Simulation summary

Cu2LaLuO2Se2 [P4mm] was studied in r2SCAN+D3(BJ)-ATM, where its formation energy equals -2.17 eV per atom.
Within r²SCAN, Sr2Pd3PtIn4 [P-4m2] is found to have a formation energy of -0.71 eV per atom.
Within r2SCAN+rVV10, Im-3m Nb(110) on Ia-3 Lu2O3(110) (remark: this method failed a lab check: work of separation) is found to have an interfacial work of separation of 1.71 J/m^2.
AgMnO4Pd [Imma] (T = 600 K) was studied in r2SCAN+U, where its wavenumber below which modes carry 50% of the heat in a polycrystal with 100 nm grains equals 88 1/cm and its wavenumber below which modes carry 90% of the heat in a polycrystal with 100 nm grains equals 347 1/cm.
La on Ca's site in CaCuP [P63/mmc] (in the growth that favours it most) was studied in r2SCAN with HSE06 band edges, where its charge-state +1 formation energy (EF at the VB maximum) equals 0.57 eV and its charge-state 0 formation energy (EF at the VB maximum) equals 0.81 eV.
N6W5 [P6_3/mcm] was studied in r²SCAN, where its upper limit of the phonon spectrum equals 715 1/cm, its average phonon frequency ⟨ω⟩ equals 414 1/cm, its Debye temperature from the mean phonon frequency equals 794 K, its width of the largest phonon bandgap equals 212 1/cm, its zero-point energy (ZPE) equals 77.0 meV/atom and its specific heat cv at 298 K equals 0.193 J/g·K.
Holes in ZrGeTe [P4/nmm] was studied in HSE06 + spin-orbit coupling, where its Seebeck coefficient (1e+21 cm⁻³ doping, 300 K) equals -6 μV/K.
Within DD-RSH-CAM, a molybdenum-on-vanadium substitution (Mo_V) in N3Sr2V [C2/c] (remark: further charges may be stable) is found to have a (0/+1) thermodynamic transition level above the valence band edge of 2.32 eV and a donor ionization energy (0/+1) of 0.73 eV.